r2SCAN + spin-orbit coupling predicts that YMnGa4 intermetallic in Pmma has a magnetic anisotropy constant of 0.38 MJ/m³ and a magnetic anisotropy energy of 0.25 meV per magnetic atom.
r²SCAN predicts that ErCu4Au intermetallic in F-43m has an interband ε2 (3 eV) of 12 and an interband ε2 (5 eV) of 7.2.
r²SCAN gives Mg2SSe in P-4m2 (+1.2% strain applied along the [001] axis) a mean transverse strain of -0.481 %.
BEEF-vdW gives the gadolinium cobalt lead silicide GdCoPbSi2 in Aem2 (pressure: 2.5 GPa) a density of states within about 0.2 eV of the Fermi level of 0.444 states/eV per atom, a spin polarisation near the Fermi level of -9.72 % and a largest spin moment on one atom of 6.712 μB.
r2SCAN+rVV10 gives AuAsTe in Cm a states at the Fermi level per eV per atom of its element (Au 5d) of 0.099, a states at the Fermi level per eV per atom of its element (As 4s) of 0.027, a states at the Fermi level per eV per atom of its element (As 4p) of 0.30, a states at the Fermi level per eV per atom of its element (Te 5s) of 0.023 and a states at the Fermi level per eV per atom of its element (Te 5p) of 0.43.
r2SCAN+U predicts that V6O7F5 in P1 has an electron mass (at 13° from [1−10]) of 2.7 m_e, an electron mass (at 14° from [11−1]) of 6.8 m_e and an electron mass (at 12° from [111]) of 12 m_e.
r²SCAN gives potassium aluminium tetrafluoride in P21/m a shear modulus of 26 GPa and a Young's modulus of 65 GPa.
r2SCAN+rVV10 gives Rb6H5I in C2/m a distance to the next valence band of 0.00 eV.